DFT results

According to r2SCAN, rhombohedral NbTi4C3N2 [R-3m, No. 166] has a worst-axis ρ0λ of 18.8 ×10⁻¹⁶ Ω m².
At the r2SCAN level, tetragonal SnGaPt5 [P4/mmm, No. 123] shows a worst-axis ρ0λ of 15.6 ×10⁻¹⁶ Ω m².
At the r2SCAN level, hexagonal Ga3RhSc8 [P6_3mc, No. 186] shows a worst-axis ρ0λ of 547 ×10⁻¹⁶ Ω m².
According to r2SCAN, orthorhombic Ga3Ta [Imm2, No. 44] has a worst-axis ρ0λ of 14.3 ×10⁻¹⁶ Ω m².
At the r2SCAN level, tetragonal Hf2CN [P4/mmm, No. 123] shows a worst-axis ρ0λ of 11.6 ×10⁻¹⁶ Ω m².
At the r2SCAN level, tetragonal In4CuPd15 [P4/mmm, No. 123] shows a worst-axis ρ0λ of 20.9 ×10⁻¹⁶ Ω m².
According to r2SCAN, monoclinic Ag2Pd3Ca4 [C2/m, No. 12] has a worst-axis ρ0λ of 22.0 ×10⁻¹⁶ Ω m².
At the r2SCAN level, tetragonal FeZr5Sb2 [I4/mcm, No. 140] shows a worst-axis ρ0λ of 34.8 ×10⁻¹⁶ Ω m² and a degree of transport spin polarisation of -23 %.
At the r2SCAN level, tetragonal Rh4TiLa2Ge3 [P-4m2, No. 115] shows a worst-axis ρ0λ of 54.3 ×10⁻¹⁶ Ω m².
At the r2SCAN level, tetragonal Pd5YCaAs2 [P4/mmm, No. 123] shows a worst-axis ρ0λ of 39.3 ×10⁻¹⁶ Ω m².
According to r2SCAN, YbPd2Si [Pnma] has a worst-axis ρ0λ of 30.8 ×10⁻¹⁶ Ω m² and a degree of transport spin polarisation of 53 %.
At the r2SCAN level, hexagonal Be5Sc [P6/mmm, No. 191] shows a worst-axis ρ0λ of 12.4 ×10⁻¹⁶ Ω m².
At the r2SCAN level, hexagonal Zn3Ag2La [P6/mmm, No. 191] shows a worst-axis ρ0λ of 13.1 ×10⁻¹⁶ Ω m².
According to r2SCAN, tetragonal Pt7HfCa2P3 [I-4m2, No. 119] has a worst-axis ρ0λ of 45.3 ×10⁻¹⁶ Ω m².
At the r2SCAN level, Zr2VNi4As4 [Pm] shows a worst-axis ρ0λ of 78.5 ×10⁻¹⁶ Ω m² and a degree of transport spin polarisation of 40 %.
According to r2SCAN, tetragonal Al2Rh2Mg [P4/mbm, No. 127] has a worst-axis ρ0λ of 16.2 ×10⁻¹⁶ Ω m².